At the r2SCAN+rVV10 shifted to the HSE06 gap level, TlAgCd2Cl8 (space group P2/m) shows a principal refractive index at 589 nm (16° from a) of 2.10, a principal index of refraction at λ = 589 nm with vibration direction 17° from c of 2.14 and a nb(589 nm) of 2.15.
At the r2SCAN shifted to the HSE06 gap level, LiBaGdO3 (space group Cmcm) shows a real part of the refractive index for E ∥ a at 589 nm of 1.99, a nb(589 nm) of 1.94 and a refractive index nc at 589 nm of 1.94.
According to r2SCAN shifted to the HSE06 gap, La2MgO4 (space group Cmce) has a real part of the refractive index for E ∥ a at 589 nm of 2.02, a nb(589 nm) of 2.12 and a refractive index nc at 589 nm of 2.06.
According to r2SCAN shifted to the HSE06 gap, LiGd4AuO8 (space group Cmmm) has a real part of the refractive index for E ∥ a at 589 nm of 2.20, a nb(589 nm) of 2.02 and a refractive index nc at 589 nm of 2.20.
At the r2SCAN+U+rVV10 shifted to the HSE06 gap level, CsCdCrCl6 (space group P312) shows an ordinary refractive index at 589 nm of 1.76 and a refractive index nc at 589 nm of 1.74.
According to r2SCAN+rVV10 shifted to the HSE06 gap, C4H8BNaO4 (space group C2/c) has a nb(589 nm) of 1.52, a refractive index nc at 589 nm of 1.52 and a n(589 nm) for E ⊥ bc of 1.58.
At the r2SCAN+rVV10 shifted to the HSE06 gap level, CsK2AgS2 (space group Pnnm) shows a real part of the refractive index for E ∥ a at 589 nm of 2.14, a nb(589 nm) of 2.01 and a refractive index nc at 589 nm of 1.95.
According to r2SCAN+rVV10 shifted to the HSE06 gap, Na2HgIn2Br6 (space group C2/m) has a nb(589 nm) of 2.02, a principal refractive index at 589 nm (13° from a) of 2.07 and a principal index of refraction at λ = 589 nm with vibration direction 17° from c of 2.10.
According to r2SCAN+rVV10 shifted to the HSE06 gap, Na2AgRhBr6 (space group R3) has an ordinary refractive index at 589 nm of 2.51 and a refractive index nc at 589 nm of 2.57.
According to r2SCAN+rVV10 shifted to the HSE06 gap, Na4BaSb2 (space group R-3m) has an ordinary refractive index at 589 nm of 4.32 and a refractive index nc at 589 nm of 4.39.
According to r2SCAN+rVV10 shifted to the HSE06 gap, KTlPb2Cl8 (space group P2/m) has a principal refractive index at 589 nm (42° from a) of 2.03, a nb(589 nm) of 2.07 and a principal index of refraction at λ = 589 nm with vibration direction 43° from c of 2.18.
At the r2SCAN+rVV10 shifted to the HSE06 gap level, Li2InBr3 (space group P-4m2) shows an ordinary refractive index at 589 nm of 2.09 and a refractive index nc at 589 nm of 2.06.
According to r2SCAN shifted to the HSE06 gap, CsSb(AsO4)2 (space group P-3) has an ordinary refractive index at 589 nm of 1.70 and a refractive index nc at 589 nm of 1.75.
At the r2SCAN+rVV10 shifted to the HSE06 gap level, Tl4La3PuS8 (space group R-3m) shows an ordinary refractive index at 589 nm of 2.49 and a refractive index nc at 589 nm of 2.46.
At the r2SCAN+rVV10 shifted to the HSE06 gap level, C8H10Li4O13 (space group C2221) shows a real part of the refractive index for E ∥ a at 589 nm of 1.59, a nb(589 nm) of 1.62 and a refractive index nc at 589 nm of 1.52.
According to r2SCAN shifted to the HSE06 gap, BaInSiH (space group P3m1) has an ordinary refractive index at 589 nm of 4.66 and a refractive index nc at 589 nm of 3.69.
According to r2SCAN shifted to the HSE06 gap, Cu2UO2(AsO4)2 (space group C2/m) has a principal refractive index at 589 nm (8° from a) of 1.80, a nb(589 nm) of 1.89 and a principal refractive index at 589 nm (axis nearly normal to the ab plane) of 1.90.
According to r2SCAN+rVV10 shifted to the HSE06 gap, NpO2(SeO3) (space group P21/m) has a principal index of refraction at λ = 589 nm with vibration direction 27° from c of 1.93, a nb(589 nm) of 1.99 and a principal refractive index at 589 nm (29° from a) of 2.00.
According to r2SCAN+U shifted to the HSE06 gap, K2MnW3O12 (space group R-3m) has an ordinary refractive index at 589 nm of 2.28 and a refractive index nc at 589 nm of 2.45.
At the r2SCAN+U shifted to the HSE06 gap level, BaFe2O(BO3)2 (space group R32) shows an ordinary refractive index at 589 nm of 1.69 and a refractive index nc at 589 nm of 1.76.
At the r2SCAN+rVV10 shifted to the HSE06 gap level, RbCeTeSe (space group R3m) shows an ordinary refractive index at 589 nm of 2.37 and a refractive index nc at 589 nm of 2.22.
At the r2SCAN shifted to the HSE06 gap level, LiSr2ReN4 (space group P21/m) shows a nb(589 nm) of 2.42, a principal index of refraction at λ = 589 nm with vibration direction 5° from c of 2.48 and a RI at 589 nm (almost normal to the bc plane) of 2.49.
According to r2SCAN+rVV10 shifted to the HSE06 gap, MgIn2S4 (space group P-1) has a principal refractive index at 589 nm (23° from a) of 2.41, an index of refraction at 589 nm along a principal axis tilted 23° from b of 2.41 and a refractive index at 589 nm normal to the ab plane of 2.48.
At the r2SCAN shifted to the HSE06 gap level, hexagonal La2O2S (space group P-3m1) shows an ordinary refractive index at 589 nm of 2.21 and a refractive index nc at 589 nm of 2.23. Experimentally, La2O2S (P-3m1) has a refractive index of 2.2 (hexagonal, single crystal) and a refractive index of 2.21.
According to r2SCAN+rVV10 shifted to the HSE06 gap, TlPb2LaSe4 (space group P2/m) has a RI at 589 nm (almost normal to the bc plane) of 3.91, a nb(589 nm) of 3.94 and a principal index of refraction at λ = 589 nm with vibration direction 4° from c of 3.99.
At the r2SCAN shifted to the HSE06 gap level, K2FeS2F (space group P-3m1) shows an ordinary refractive index at 589 nm of 4.52 and a refractive index nc at 589 nm of 2.29.
At the r2SCAN shifted to the HSE06 gap level, Sr2HgNpO6 (space group C2/m) shows a RI at 589 nm (almost normal to the bc plane) of 2.18, a nb(589 nm) of 2.23 and a principal index of refraction at λ = 589 nm with vibration direction 8° from c of 2.27.
According to r2SCAN+rVV10 shifted to the HSE06 gap, C24H37AuCl4O10 (space group P-1) has a principal index of refraction at λ = 589 nm with vibration direction 29° from c of 1.69, a principal refractive index at 589 nm (41° from a) of 1.86 and an index of refraction at 589 nm along a principal axis tilted 18° from b of 1.89.
At the r2SCAN+rVV10 shifted to the HSE06 gap level, Na3LiTl4Br8 (space group R-3m) shows an ordinary refractive index at 589 nm of 2.05 and a refractive index nc at 589 nm of 2.15.
At the r2SCAN+U shifted to the HSE06 gap level, Fe2CrO5 (space group Cmcm) shows a real part of the refractive index for E ∥ a at 589 nm of 2.52, a nb(589 nm) of 2.61 and a refractive index nc at 589 nm of 2.86.
At the r2SCAN shifted to the HSE06 gap + SOC level, IrBiSb (space group P21/c) shows a principal refractive index at 589 nm (49° from a) of 4.25, a nb(589 nm) of 4.33 and a principal index of refraction at λ = 589 nm with vibration direction 24° from c of 4.93.
At the r2SCAN shifted to the HSE06 gap level, Li2AgCl3 (space group Fdd2) shows a real part of the refractive index for E ∥ a at 589 nm of 1.70, a nb(589 nm) of 1.70 and a refractive index nc at 589 nm of 1.69.